{"formula": "AcZnGa3 intermetallic", "sg": "I4mm", "xc": "r2SCAN+rVV10", "total spin moment [μB/formula unit]": 0.00}
{"formula": "Tl5BiO4", "sg": "P2/m", "xc": "optB86b-vdW", "total spin moment [μB/formula unit]": 0.00}
{"formula": "Ba2CaRuFe2O9", "sg": "P-3m1", "xc": "HSE06", "remark": "another spin order may be lower", "total spin moment [μB/formula unit]": 12.0}
{"formula": "SrTlCr2F11 (strontium thallium chromium fluoride)", "sg": "I4/m", "xc": "r2SCAN", "remark": "another spin order may be lower", "total spin moment [μB/formula unit]": 6.0}
{"formula": "Mg3IrO6 (magnesium iridium oxide)", "sg": "R-3", "xc": "r2SCAN", "total spin moment [μB/formula unit]": 0.00}
{"formula": "Ac3Cu3As4 (actinium copper arsenide)", "sg": "C2/m", "xc": "r2SCAN+rVV10", "total spin moment [μB/formula unit]": 0.00}
{"formula": "CuZn2WO6 (copper zinc tungsten oxide)", "sg": "P1", "xc": "r2SCAN+U", "total spin moment [μB/formula unit]": 0.00}
{"formula": "MgTi3N", "sg": "Pm-3m", "xc": "r2SCAN", "total spin moment [μB/formula unit]": 0.00}
{"formula": "Ni2O(SO4)", "sg": "C2/m", "xc": "HSE06", "remark": "the magnetic order is undecided", "total spin moment [μB/formula unit]": 0.00}
{"formula": "Mg2MnI6 (magnesium manganese iodide)", "sg": "P-31m", "xc": "PBEsol", "remark": "other calculations of this phase find no net moment", "total spin moment [μB/formula unit]": 5.00}
{"formula": "olivine lithium manganese arsenate", "xc": "WC", "remark": "not the ground state", "total spin moment [μB/formula unit]": 5.00}
{"formula": "LiPdH2 (lithium palladium hydride)", "sg": "R-3m", "xc": "r2SCAN", "total spin moment [μB/formula unit]": 0.00}